Simulation summary

According to r2SCAN+U, tetragonal Ba$_{2}$MnTaO$_{6}$ (001) (I4/mmm, #139) (top layer a half-occupied layer of Ba, then O) has a calculated electronic band gap of the surface of 1.03 eV.